First-principles data

- Ta$_{2}$Nb$_{2}$CN$_{3}$ (space group Cm, #8), -3% uniaxial deformation along [100]: LDA (VWN) density of states within about 0.2 eV of the Fermi level 0.321 states/eV per atom
- ordered Hf$_{0.5}$Zr$_{0.5}$S$_{1.5}$Te$_{0.5}$ (space group P3m1, #156), (0001) biaxial strain, ε = -0.75%: LAK density of states within about 0.2 eV of the Fermi level 0.190 states/eV per atom
- MgHg$_{2}$S$_{3}$ (space group Immm, #71), in the MgCd$_{2}$S$_{3}$ lattice: r²SCAN density of states within about 0.2 eV of the Fermi level 0.225 states/eV per atom
- NaZn4As3 (space group R-3m): PBEsol density of states within about 0.2 eV of the Fermi level 0.060 states/eV per atom
- SbAlP$_{2}$ (space group P-4m2, #115), at 2 GPa: AM05 density of states within about 0.2 eV of the Fermi level 0.385 states/eV per atom, mean Fermi velocity 5.299 10⁵ m/s
- hexagonal UPd2Ga3 (space group P6/mmm): HSE06 (remark: not the ground state) density of states within about 0.2 eV of the Fermi level 0.287 states/eV per atom, spin polarisation near the Fermi level -6.20 %, largest spin moment on one atom 2.506 μB; vs measured: UPd2Ga3 (BaB2Pt3 type, P63/mmc): ordered moment = 0.5 μB (for U, neutron diffraction)
- BaRhIrSn$_{2}$ (space group I-4m2, #119), (100) in-plane biaxial strain of +2.4%, no out-of-plane cell relaxation: LDA density of states within about 0.2 eV of the Fermi level 0.482 states/eV per atom
- NbZrTa2Si2 (space group Fmm2), on the lattice of HfZrTa2Si2: HSE06 density of states within about 0.2 eV of the Fermi level 0.498 states/eV per atom